DFT results

r2SCAN gives weberite-type Na2Te2O7 a conventional cell volume of 547.8 Å³ and a number of atoms in the cell of 44.
PBEsol gives YbPt5 (space group P6/mmm) a unit cell volume (Z = 1) of 105.4 Å³ and a volume per atom of 17.57 Å³.